At the r2SCAN+rVV10 level, europium-151 Mössbauer spectra of hexagonal Eu<sub>4</sub>OCl<sub>6</sub> in P6<sub>3</sub>mc shows an average Mössbauer isomer shift (IS) referenced to EuF<sub>3</sub> of -13.6 mm/s.
At the r2SCAN meta-GGA level, europium-151 Mössbauer spectra of orthorhombic In<sub>4</sub>AuPdEu<sub>2</sub> in Amm2 shows an average Mössbauer isomer shift (IS) referenced to EuF<sub>3</sub> of -9.1 mm/s.